Simulation summary

When PdCu5Au2 (I4/mmm) is calculated with r²SCAN, the electronic density of states at the Fermi level N(EF) is 0.26 per eV per atom.
When BaZn3Al3 (P2_1/m) is calculated with r²SCAN, the electronic density of states at the Fermi level N(EF) is 0.32 per eV per atom.
We ran r2SCAN+rVV10 on KCeAgTe4 (Pmmn) and found that its electronic density of states at the Fermi level N(EF) is 0.32 per eV per atom.
We ran r²SCAN on BaSr2Pd9 (R-3m) and found that its electronic density of states at the Fermi level N(EF) is 0.84 per eV per atom.
We ran r²SCAN on La8CuAl2 (C2/m) and found that its electronic density of states at the Fermi level N(EF) is 0.83 per eV per atom.
When Ca2Au4InGe3 (P-4m2) is calculated with r²SCAN, the electronic density of states at the Fermi level N(EF) is 0.36 per eV per atom.
When Ca2Au6In3 (Cmmm) is calculated with r²SCAN, the electronic density of states at the Fermi level N(EF) is 0.37 per eV per atom.
When KAuTe (P6_3/mmc) is calculated with r2SCAN+rVV10, the electronic density of states at the Fermi level N(EF) is 0.019 per eV per atom.
We ran r²SCAN on La3Zn2Ga (P4/mmm) and found that its electronic density of states at the Fermi level N(EF) is 0.97 per eV per atom.
When Ba3Ag4Ga2 (C2/m) is calculated with r²SCAN, the electronic density of states at the Fermi level N(EF) is 0.65 per eV per atom.
We ran r²SCAN on Nb5GaSb2 (I4/mcm) and found that its electronic density of states at the Fermi level N(EF) is 0.45 per eV per atom.
When La2Co2Zn2C (C2/m) is calculated with r²SCAN, the electronic density of states at the Fermi level N(EF) is 0.51 per eV per atom.
We ran r²SCAN on Rh6ZnAs4 (P-6m2) and found that its electronic density of states at the Fermi level N(EF) is 0.39 per eV per atom.
We ran r²SCAN on CaNi2Al9 (P6/mmm) and found that its electronic density of states at the Fermi level N(EF) is 0.32 per eV per atom.
We ran r²SCAN on LaRh2Ga3 (Cmcm) and found that its electronic density of states at the Fermi level N(EF) is 0.48 per eV per atom.
We ran r²SCAN on Ru2HfGa (P4/mmm) and found that its electronic density of states at the Fermi level N(EF) is 0.50 per eV per atom.